Calculated properties

## ZnCu3Ba2Ge4 [P-4m2]
r2SCAN results
cell volume V (Z = 1): 202.9 Å³

## URbCl5 [C2/c]
r2SCAN+U results
unit-cell volume: 1009 Å³
number of atoms in the cell: 28
volume per atom: 36.05 Å³

## TiO2 [Fd-3m]
rVV10 results
unit cell volume: 596.9 Å³
number of atoms in the cell: 24

## CuPdLa2Si2 [P-6m2]
r2SCAN results
volume of the unit cell (6 atoms): 132.5 Å³

## Ag5PdBa6 [Cmmm]
PBEsol results
volume of the conventional unit cell: 744.1 Å³
number of formula units Z: 2
volume per atom: 31.00 Å³

## YIr2Si2 [I4/mmm]
r2SCAN results
cell volume (10 atoms): 163.9 Å³
volume per atom: 16.39 Å³

## elpasolite YLiCs2Cl6 [Fm-3m]
PET-OMat-S (machine-learned potential) results
volume of the unit cell: 1197 Å³
number of atoms in the cell: 40

## ZnAl2Ge3Te3 [C2/m]
r2SCAN results
cell volume (Z = 4): 1027 Å³
volume per atom: 28.53 Å³

## Sn7S5Se2 [R-3m]
B3LYP+SOC results
cell volume (hexagonal axes, Z = 3): 1142 Å³

## Ga6TeS2Se3 [P321]
PET-OMat-S+D3(BJ) (machine-learned potential) results
volume of the unit cell (24 atoms): 587.9 Å³

## Ca4Au4As3P [Fmm2]
HSE06 results
unit cell volume: 1078 Å³
number of formula units Z: 4

## Cd2ZrSb [I-4m2]
PBEsol results
unit cell volume: 170.7 Å³
number of atoms in the cell: 8

## IrAcSbO [P4/nmm]
r2SCAN results
unit cell volume: 171.4 Å³
number of formula units Z: 2
volume per atom: 21.43 Å³

## ZnLaCa [I4mm]
HSE06 results
unit cell volume: 189.7 Å³
number of formula units Z: 2
volume per atom: 31.61 Å³

## Cu3Au-type Mn3Sb
r2SCAN results
unit cell volume: 65.04 Å³
number of atoms in the cell: 4

## Re4Sb2Se11 [P1]
optB86b-vdW results
unit cell volume: 419.9 Å³
number of formula units Z: 1